dashkovaite (C2H6MgO6) | r2SCAN+rVV10 | hole eff. mass (b direction) 2.9 m₀ | hole mass 15° off the a-axis 34 m₀ | hole effective mass at 15° from the c* axis 42 m₀
F6NO2P (Cmmm, orthorhombic) | r2SCAN+rVV10 | m*h,a 8.6 m₀ | hole eff. mass (b direction) 12 m₀ | effective hole mass along the crystallographic c axis 40 m₀